MACE-MPA-0 (machine-learned potential) run on tetragonal BeCdGe2P4 in #82 finished: lowest ω_opt(Γ) (< 0 if imaginary) = 73.70 1/cm
PBEsol run on orthorhombic Al4BSb5 in #44 finished: lowest ω_opt(Γ) (< 0 if imaginary) = 49.83 1/cm, orientation-averaged phonon thermal conductivity at 300 K = 21.13 W/(m K), average κL at 300 K (isotopically pure) = 21.58 W/(m K)
PBEsol run on orthorhombic ordered Mg0.2Cd0.4Zn0.4S in #44 finished: lowest ω_opt(Γ) (< 0 if imaginary) = 42.98 1/cm, relative permittivity εr (electronic contribution, averaged over directions) = 5.752, directionally averaged long-wavelength refractive index = 2.398
PBEsol run on tetragonal ordered Mg0.5Hg0.5S in #115 finished: lowest ω_opt(Γ) (< 0 if imaginary) = 52.90 1/cm
r2SCAN run on tetragonal Ga2SiSe in #122, biaxially strained by -1% in the (100) plane finished: lowest ω_opt(Γ) (< 0 if imaginary) = 72.75 1/cm, relative permittivity εr (electronic contribution, averaged over directions) = 11.01, directionally averaged long-wavelength refractive index = 3.318
SevenNet-l3i5+D3(BJ) (machine-learned potential) run on monoclinic ScAsO4 (scandium arsenate) in #13 finished: lowest ω_opt(Γ) (< 0 if imaginary) = 149.4 1/cm
PBEsol run on hexagonal TiSiC2 in #186 finished: lowest ω_opt(Γ) (< 0 if imaginary) = 103.4 1/cm
GAM run on orthorhombic ZrGeO4 (zirconium germanate) in #65, biaxially strained by -3% in the (001) plane finished: lowest ω_opt(Γ) (< 0 if imaginary) = 117.2 1/cm, relative permittivity εr (electronic contribution, averaged over directions) = 4.828, directionally averaged long-wavelength refractive index = 2.197
HISS run on La3FeSb in P4mm finished: lowest ω_opt(Γ) (< 0 if imaginary) = 64.92 1/cm
r2SCAN run on LaNiAl3 in I-4m2 finished: lowest ω_opt(Γ) (< 0 if imaginary) = 53.57 1/cm
r2SCAN run on rhombohedral Zn3Ga2Se6 in #146, uniaxially strained by +2% along [0001] finished: lowest ω_opt(Γ) (< 0 if imaginary) = 56.18 1/cm, relative permittivity εr (electronic contribution, averaged over directions) = 6.486, directionally averaged long-wavelength refractive index = 2.547
PBEsol run on trigonal Mg2Cd4S3Se3 in #156, biaxially strained by -1% in the (0001) plane finished: lowest ω_opt(Γ) (< 0 if imaginary) = 22.71 1/cm
r2SCAN run on orthorhombic TiNb2Mo3 in #35, biaxially strained by +2.4% in the (100) plane finished: lowest ω_opt(Γ) (< 0 if imaginary) = 62.22 1/cm
r²SCAN+D3(BJ)-ATM run on orthorhombic PdF4 (palladium tetrafluoride) in #43 finished: lowest ω_opt(Γ) (< 0 if imaginary) = 73.08 1/cm, relative permittivity εr (electronic contribution, averaged over directions) = 4.100, directionally averaged long-wavelength refractive index = 2.025
PET-OMat-S (machine-learned potential) run on orthorhombic SrCaPdGa in #38 finished: lowest ω_opt(Γ) (< 0 if imaginary) = 77.98 1/cm
r2SCAN run on Ti2CuAg3 in P-6m2, +1.5% biaxial strain in the (11-20) plane finished: lowest ω_opt(Γ) (< 0 if imaginary) = 36.82 1/cm